Computed values

CdMgZnSSe2 in Cc, No. 9, -0.75% axial strain in the [010] direction
functional: r²SCAN
maximum distance from Zn to its first-shell neighbors: 2.472 Å
average lateral strain: 0.249 %